Q: What does r2SCAN+U give for PbBiFeTiO6 [Imm2]?
A: The zz component of the Fe electric-field-gradient tensor in its principal axis system is -4.13 ×10²¹ V/m², the EFG asymmetry (Fe) is 0.43, the zz component of the Ti electric-field-gradient tensor in its principal axis system is -1.28 ×10²¹ V/m², the EFG asymmetry (Ti) is 0.66, the Ti quadrupolar coupling constant CQ (absolute value) is 7.63 MHz and the highest nuclear quadrupole resonance frequency of titanium is 1.56 MHz.

Q: What does r2SCAN+U give for TlCrP2O7 [P21/c]?
A: The d(log moment)/d(log volume) is 0.04 and the incompressibility K is 68.2 GPa.

Q: What does PBE0 give for Sc on Hf's site next to Ti on Hf's site in monoclinic HfO2 [P21/c]?
A: The E(-/0) - E_VBM is 0.91 eV, the E(2-/-) - E_VBM is 4.41 eV and the E(3-/2-) - E_VBM is 5.87 eV.

Task: estimate the r2SCAN+rVV10 shifted to the HSE06 gap result for Np2O2IBr [P4mm].
Answer: RI (long-wavelength limit) 2.24, electronic dielectric constant 5.01, n(589 nm) 2.37, Δn(λ → ∞) 0.140, birefringence at 589 nm 0.191 and threshold energy for direct absorption of 1 per micrometer 2.73 eV

Task: estimate the r2SCAN+rVV10 result for La4AsTeSe2 [P2/m].
Answer: mean Bader charge on lanthanum atoms 1.56 e, mean Bader charge on arsenic atoms -1.83 e, mean Bader charge on tellurium atoms -1.40 e and mean Bader charge on selenium atoms -1.51 e

Task: estimate the DFT-HSE06 result for HfZrN2I2 [Pmm2].
Answer: calculated monolayer energy gap 2.48 eV

Q: What does r2SCAN shifted to the HSE06 gap + spin-orbit coupling give for LiPbBrF2 [Cmcm]?
A: The RI (long-wavelength limit) is 1.94, the electronic dielectric constant is 3.78, the n(589 nm) is 2.01, the Δn(λ → ∞) is 0.099, the birefringence at 589 nm is 0.121 and the Abbe number is 20.

Q: What does r2SCAN+rVV10 give for TlTaOBr2Cl2 [C2]?
A: The zz component of the Tl electric-field-gradient tensor in its principal axis system is -3.94 ×10²¹ V/m², the EFG asymmetry (Tl) is 0.16, the zz component of the Ta electric-field-gradient tensor in its principal axis system is -57.1 ×10²¹ V/m², the EFG asymmetry (Ta) is 0.30, the Ta quadrupolar coupling constant CQ (absolute value) is 4379 MHz and the highest nuclear quadrupole resonance frequency of tantalum is 930 MHz.